Compound & Symmetry & System & Theory & Contrast of the reflectance between polarisations at 1494 nm [points] \\
\hline
KCu2S2 & I4/mmm, No. 139 & wavelength: 1494, thickness: 10 & r2SCAN+rVV10 & 45 \\